Simulation summary

| Compound | Symmetry | Theory | Self-trapping energy EST of a hole [eV] | Energy of the self-trapped hole level above the valence band maximum [eV] |
|---|---|---|---|---|
| Na₂TeO₃ | P2₁/c, monoclinic | r2SCAN+rVV10 | 0.26 | 1.21 |
| Ba3In3Ge2TaO14 | P3 | r2SCAN | 0.92 | 2.29 |